* LaMgPdSn2 (#119): r2SCAN meta-GGA lightness in the CIE L*a*b* color space 75, CIELAB a* (+ red, − green) 0.00, b* (CIELAB color) -1, CIELAB chroma 1
* LaNiGaSi (#63): PBEsol+DMFT largest paramagnetic-state d-shell local moment at long times 0.042 Bohr magnetons, maximum equal-time d-shell moment 1.004 Bohr magnetons, quasiparticle mass enhancement factor m*/mb 1.066
* Hf2Ag (#139), (101) surface, outermost layer Ag, subsurface Hf: r2SCAN meta-GGA vacuum work function 4.0 eV
* K2Ge(IO3)6 (#148), O_{i} center: HSE06 hybrid DFT (2+/3+) defect level above the top of the valence band 0.72 eV, (2+/3+) defect level below the bottom of the conduction band 3.81 eV, (+/2+) defect level above the top of the valence band 1.02 eV, (+/2+) defect level below the bottom of the conduction band 3.51 eV, (0/+) defect level above the top of the valence band 1.59 eV, (0/+) defect level below the bottom of the conduction band 2.94 eV
* K5AuI4 (#139), temperature: 600, bands: hse06, doping: 19: r2SCAN's bands fitted to HSE06's (with spin-orbit coupling) Eg used (HSE06+SOC, < 0 for band overlap) 3.47 eV
* orthorhombic silver nitrate: r2SCAN meta-GGA Pugh ratio (K/G) 4.02, longitudinal elastic wave velocity (vl) 3.24 km s⁻¹, transverse sound velocity 1.40 km s⁻¹, Debye velocity 1.58 km s⁻¹, TD 201 K, amorphous limit of the lattice thermal conductivity 0.62 W/m-K
* 2H-molybdenum diselenide: TASK theoretical direct–fundamental bandgap difference (TASK) 0.39 eV
* SrMoON2 (#14): r2SCAN meta-GGA formation energy per atom -1.5 eV atom⁻¹
* MgGaAlO4 (P4122): HSE06 hybrid DFT theoretical Eg 5.9 eV
* V7Co (#139): r2SCAN meta-GGA modulus of hydrostatic compression 167 GPa
* orthorhombic lead antimonate (#46), temperature: 300 K: r2SCAN meta-GGA upper cut-off frequency enclosing 50% of the integrated spectral thermal conductivity κ(ω) 62 cm⁻¹, upper cut-off frequency enclosing 90% of the integrated spectral thermal conductivity κ(ω) 363 cm⁻¹
* Ba3Pt2Bi3 (#63): r2SCAN+rVV10 unscreened Drude plasma energy 2.41 eV, smallest principal value of unscreened ħω_p 2.02 eV, ħω of the lowest plasmon 11.14 eV, solar absorptivity of the opaque material 58 %, T_lum (film thickness 10 nm) 34 %, width of the hyperbolic frequency range 0.00 eV
* Cd2Be3Se4S (#4): HSE06 hybrid DFT theoretical Eg 3.3 eV
* Ta3B1.5Ga0.5 (#127), random solid solution: r2SCAN meta-GGA average B–B nearest-neighbor distance 1.97 Å, avg. NN spacing (B–Ga) 2.16 Å, average Ga–Ga nearest-neighbor distance 2.29 Å
* lithium hexachloroniobate (#148), V_{Cl} center: r2SCAN+rVV10 with HSE06 band edges (remark: further charges may be stable; The perfect crystal gains by a distortion that a defect or a carrier set off in another calculation, so it is probably unstable at 0 K, and these numbers are for the undistorted form) zero-phonon line energy E_ZPL for capture of a hole by the defect with charge 0 2.31 eV, E_rel (h⁺ capture at q = 0) 0.55 eV, average phonon energy for hole capture in charge state 0 37 meV, lower-bound estimate of the Huang–Rhys parameter S for hole trapping in charge state 0 14.7, classical hole capture barrier from the configuration coordinate diagram (initial charge 0) 1.43 eV, emission peak energy for radiative hole capture in charge state 0 1.77 eV
* In0.5625Ga0.4375P/AlAs on AlAs(001): HSE06 with spin–orbit coupling CBO (second layer − the first layer) 0.046 eV, VBO (first layer − the second layer) 0.119 eV, theoretical energy gap of the first layer 1.828 eV, theoretical energy gap of the second layer 1.992 eV